Computed values

SnCuSeF (P4/nmm), CB electrons by r²SCAN + SOC (remark: The undoped crystal's own electrons and holes change the coefficient by 10 μV/K or more up to 10¹⁸ per cm³ at 600 K and up to 10¹⁹ at 900 K, and the second set's often at heavier doping and lower temperature too. Those values hang on the gap, and on giving electrons and holes the same relaxation time. r2SCAN usually makes a gap too narrow. HSE06 gives these bands a gap of 1.23 eV) => thermoelectric power (TEP) at 600 K with doping of 1e+18 per cubic centimetre -590 μV K⁻¹, thermoelectric power (TEP) at 600 K with doping of 1e+19 per cubic centimetre -404 μV K⁻¹, thermoelectric power (TEP) at 600 K with doping of 1e+20 per cubic centimetre -222 μV K⁻¹, thermoelectric power (TEP) at 600 K with doping of 1e+21 per cubic centimetre -89 μV K⁻¹
ordered Mg0.75Zn0.25O (Cmmm), p-type carriers by HSE06 + SOC => thermoelectric power (TEP) at 600 K with doping of 1e+18 per cubic centimetre 914 μV K⁻¹, thermoelectric power (TEP) at 600 K with doping of 1e+19 per cubic centimetre 716 μV K⁻¹, thermoelectric power (TEP) at 600 K with doping of 1e+20 per cubic centimetre 518 μV K⁻¹, thermoelectric power (TEP) at 600 K with doping of 1e+21 per cubic centimetre 318 μV K⁻¹